Calculated properties

We ran HSE on Sr8BiSb3Se2 (C2) (carriers: both) and found that its smallest HSE06-calculated vertical energy difference between the electron band and the next band near the CB edge is 0.33 eV, its minimum direct CB1–CB2 splitting near the CBM (HSE06, up to 5 eV) is 0.33 eV, its minimum effective mass of holes over all directions at the HSE06 level is 0.30 m₀, its mh* in the heaviest direction (HSE06) is 0.74 m₀, its valence-band DOS effective mass md* from HSE06 is 0.36 m₀ and its assured m*_DOS,h (HSE06) is 0.36 m₀.